formula, space group, method, small-sphere absorption in water over the 400–700 nm range [μm²/μm³], small-sphere absorption in water over the 700–1350 nm range [μm²/μm³]
YIr3B4, P63/m, r2SCAN, 7.6, 3.3
YMnRu, Imma, r2SCAN, 14, 4.5